Calculated properties

Task: estimate the DFT (r2SCAN) result for Ca2MgPd4Ge3 [No. 115].
Answer: plasma frequency 4.72 eV, √⟨v_F²⟩ 5.70 ×10⁵ m/s, bulk resistivity × electron mean free path 13.1 ×10⁻¹⁶ Ω m², smallest principal plasma frequency 3.91 eV, maximum plasma frequency 5.08 eV and electrical resistivity times electron mean free path (ρ·λ) for transport along the best axis 10.9 ×10⁻¹⁶ Ω m²

Q: What does hybrid DFT (HSE06) give for InCr5Se8 [No. 8]?
A: The theoretical Eg^dir is 1.05 eV.